- VMnRu2 [P4/mmm]: optB88-vdW+SOC (remark: other calculations of this phase find no net moment) total magnetic moment 3.58 μB/formula unit
- ilmenite cobalt titanium trioxide: r²SCAN+U total magnetic moment 0.00 μB/formula unit
- NaLaO2 [R-3m]: PBE total magnetic moment 0.00 μB/formula unit
- KPb7Ti15TcO40 [Cm]: r²SCANh total magnetic moment 0.00 μB/formula unit
- Lu5CN4 [P4/nmm]: r²SCAN total magnetic moment 0.00 μB/formula unit
- VNbO4 [C2/c]: r²SCAN (remark: other calculations of this phase find no net moment) total magnetic moment 2.00 μB/formula unit
- triclinic P₄O₇ (tetraphosphorus heptaoxide) [No. 2]: r²SCAN+D4 total magnetic moment 0.00 μB/formula unit
- orthorhombic BrClNi [No. 31]: r²SCAN+U+rVV10 total magnetic moment 0.00 μB/formula unit
- cubic Laves phase Mg₂Th: r²SCAN total magnetic moment 0.00 μB/formula unit
- orthorhombic LaO₆RbTi₂ [No. 38]: r²SCAN total magnetic moment 0.00 μB/formula unit
- orthorhombic Cl₃In₂Na [No. 65]: r²SCAN+rVV10 total magnetic moment 0.00 μB/formula unit
- orthorhombic HfO₈VZr₂ [No. 38]: HSE06 (remark: another spin order may be lower) total magnetic moment 1.00 μB/formula unit
- hexagonal Bi₄Nb₃S₂₄Ta₉ [No. 189]: HSE06 total magnetic moment 0.00 μB/formula unit
- Li2Zr2TaN5 [C2]: r²SCAN total magnetic moment 0.00 μB/formula unit
- BaBiF6 [C2]: r²SCAN total magnetic moment 0.00 μB/formula unit
- orthorhombic IrO₁₂Pt₃Ru₂ [No. 65]: r²SCAN (remark: the magnetic order is undecided) total magnetic moment 0.00 μB/formula unit